{"compound": "tetragonal ScCr4C4", "space_group": "No. 87", "system": "on the lattice of YCr4C4", "method": "PBEsol+DMFT", "electronic heat capacity coefficient γ [mJ/(mol K²)]": 25.398}